crystal	symmetry	system	functional	remark	formation enthalpy [eV/atom]	measured
rhombohedral CsBrF₂	R3̄m	-	RPA@r2SCAN	-	-1.85	-
MnCu2SiS4	Pmn21	-	DFT-r2SCAN	-	-0.74	-
rhombohedral MgCd₃S₂Se₂	R3m	-	DFT-r2SCAN	-	-0.96	-
thortveitite-type Er₂Si₂O₇	-	-	DFT-r2SCAN	-	-3.55	-
Cu3In2GaTe6	Cm	-	PET-OMAD-S (machine-learned potential)	-	-0.17	-
hexagonal LaRh₃Al₂	P6/mmm	-	GAM	-	-0.71	-
cubic MgMo₂Se₄	Fd3̄m	-	DFT-PBEsol	not the ground state	-0.34	-
CeCl3·7H2O	P-1	-	r2SCAN+rVV10	-	-1.36	formation enthalpy -3174 kJ/mol for CeCl3(H2O)7
tetragonal Mg₄LaZn	P4/mmm	-	DFT-r2SCAN	-	-0.07	-
Y3SnC	Pm-3m	-	DFT-PBEsol	-	-0.73	-
TaNb3BiN3	Cm	-	OFR2	doubtful: it includes the strain energy of another functional's geometry	-0.66	-
tetragonal CaRhZnSi₂	I4̄m2	-	DFT-r2SCAN	-	-0.64	-
triclinic Cu₂InAlS₂TeSe	P1	superlattice with 3/3 periodicity	PET-MAD-S 1.6 (machine-learned potential)	-	-0.65	-
orthorhombic La₃Ag₃Zn₈	Immm	-	DFT-r2SCAN	-	-0.33	-
cubic Ca₃AsI₃	I4₁32	-	r2SCAN+rVV10	-	-1.76	-
hexagonal Ba₃SrNb₂O₉	P6₃/m	-	DFT-r2SCAN	-	-3.19	-